Task: estimate the r2SCAN+rVV10 shifted to the HSE06 gap result for Sr3AlSb3 in Pnma.
Answer: long-wavelength refractive index 3.11, electronic contribution to the dielectric constant 9.70, index of refraction at 589 nm 3.99, optical birefringence (λ → ∞) 0.130, birefringence (λ = 589 nm) 0.449 and threshold energy for direct absorption of 1 per micrometer 1.13 eV

Q: What does r2SCAN shifted to the HSE06 gap give for SrRuO3 in P2_1/m?
A: The long-wavelength refractive index is 2.30, the electronic contribution to the dielectric constant is 5.31, the index of refraction at 589 nm is 2.46, the optical birefringence (λ → ∞) is 0.311, the birefringence (λ = 589 nm) is 0.422 and the threshold energy for direct absorption of 1 per micrometer is 2.67 eV.

Task: estimate the r2SCAN shifted to the HSE06 gap result for CsRbCu2F8 in I-4.
Answer: long-wavelength refractive index 1.60, electronic contribution to the dielectric constant 2.55, index of refraction at 589 nm 1.63, optical birefringence (λ → ∞) 0.257, birefringence (λ = 589 nm) 0.291 and constringence 26

Q: What does r2SCAN+U shifted to the HSE06 gap give for NaLi3CoTeO6 in C2?
A: The long-wavelength refractive index is 1.80, the electronic contribution to the dielectric constant is 3.24, the index of refraction at 589 nm is 1.83, the optical birefringence (λ → ∞) is 0.053, the birefringence (λ = 589 nm) is 0.059 and the constringence is 43.

Q: What does r2SCAN+rVV10 shifted to the HSE06 gap give for Cs3Tb3NpS8 in R-3m?
A: The long-wavelength refractive index is 2.06, the electronic contribution to the dielectric constant is 4.23, the index of refraction at 589 nm is 2.12, the optical birefringence (λ → ∞) is 0.098, the birefringence (λ = 589 nm) is 0.118 and the constringence is 21.

Q: What does r2SCAN+U+rVV10 shifted to the HSE06 gap give for Cs3AgMn2Br8 in P-3m1?
A: The long-wavelength refractive index is 1.78, the electronic contribution to the dielectric constant is 3.16, the index of refraction at 589 nm is 1.82, the optical birefringence (λ → ∞) is 0.039, the birefringence (λ = 589 nm) is 0.041 and the constringence is 28.

Q: What does r2SCAN shifted to the HSE06 gap give for Sr2BiCuO6 in C2/m?
A: The long-wavelength refractive index is 2.30, the electronic contribution to the dielectric constant is 5.28, the index of refraction at 589 nm is 2.55, the optical birefringence (λ → ∞) is 0.370, the birefringence (λ = 589 nm) is 0.579 and the threshold energy for direct absorption of 1 per micrometer is 2.59 eV.

Q: What does r2SCAN shifted to the HSE06 gap+SOC give for FrY2F7 in Cmmm?
A: The long-wavelength refractive index is 1.50, the electronic contribution to the dielectric constant is 2.25, the index of refraction at 589 nm is 1.51, the optical birefringence (λ → ∞) is 0.013, the birefringence (λ = 589 nm) is 0.013 and the constringence is 88.